DFT results

Fe$_3$NiAs$_4$ (P2$_1$/m) by r²SCAN -> total spin moment per formula unit 4.20 μB
Ti$_6$AlC$_4$ (Cmcm) by r²SCAN -> total magnetic moment 0.00 μB/formula unit
Ni$_8$CuAu$_3$ (P-6m2) by r²SCAN (remark: another spin order may be lower) -> magnetic moment 5.22 μB per formula unit
TiAsTe (Immm) by r²SCAN -> total spin moment 0.00 μB per formula unit
Fe2NiSi (Imm2) by HSE06 (remark: another spin order may be lower) -> magnetic moment 6.0 μB per formula unit
NaBaSb (P4/nmm) by r2SCAN+rVV10 -> magnetic moment per formula unit 0.00 μB
CoV$_2$O$_7$ (R-3) by r2SCAN+U -> net moment per formula unit 0.00 μB
Li2Ni2SbO6 (C2221) by PBE+U (remark: another spin order may be lower) -> total spin moment 3.00 μB per formula unit
LaBiSe$_3$ (Cmcm) by r2SCAN+rVV10 -> M$_{tot}$ 0.00 μB per formula unit
PtCu2 (P2/m) by r²SCAN -> magnetic moment 0.00 μB per formula unit
Pt$_2$CoNi (C2/m) by LDA (remark: another spin order may be lower) -> total magnetic moment per formula unit 3.07 μB
Pt$_7$Ni$_4$ (P-1) by BEEF-vdW -> net moment per formula unit 5.14 μB
CrCoPt$_2$ (P4/mmm) by LDA (remark: doubtful) -> total spin moment 1.13 μB per formula unit
WRuCoPt (Pmmm) by HSE06 (remark: another spin order may be lower) -> net moment per formula unit 1.75 μB
Hf3Nb2Cr3N8 (Pm) by PBE (remark: another spin order may be lower) -> magnetic moment 6.70 μB per formula unit
BaScIrO$_6$ (P312) by revTPSS (remark: other calculations of this phase find no net moment) -> total spin moment 2.00 μB per formula unit
CsCl-type LuPd (Pm-3m) by MS2 -> magnetic moment 0.00 μB per formula unit
In$_2$MnZr$_2$Se$_6$ (C2/m) by r²SCAN (remark: other calculations of this phase find no net moment) -> total magnetic moment 5.00 μB per formula unit
WAlC$_2$ (P6$_3$/mmc) by r²SCAN -> net moment 0.00 μB/formula unit
Tl$_2$Be$_3$S$_4$ (C222) by r2SCAN+rVV10 -> total magnetic moment 0.00 μB per formula unit
LaRuGa$_3$ (Pm-3m) by r2SCAN+rVV10 -> total spin moment per formula unit 0.08 μB
AlPaBr8 (P1) by r²SCAN -> net magnetic moment 0.00 μB per formula unit
ZrTi$_3$N$_4$ (Cmmm) by r2SCAN+rVV10 -> total magnetic moment 0.00 μB per formula unit
K$_2$Eu(CO$_3$)$_2$ (R-3m) by r²SCAN -> magnetic moment 7.00 μB/formula unit